Calculated properties

According to DFT-r2SCAN, orthorhombic CoCaOS (space group Cmc2$_{1}$) (+4.5% shear strain between [010] and [100]) has a magnetization M of 0.0 Bohr magnetons per atom.

According to r2SCAN+rVV10, C26H20FeN10O4S2 (space group P-1) has a magnetization M of 0.1 Bohr magnetons per atom.

At the r2SCAN+rVV10 level, monoclinic NpK$_{3}$Sb$_{2}$Te$_{6}$ (space group C2/m) shows a magnetization M of 0.0 Bohr magnetons per atom.

According to r2SCAN+rVV10, tetragonal EuLaTe$_{4}$ (space group P4mm) has a magnetization M of 1.1 Bohr magnetons per atom.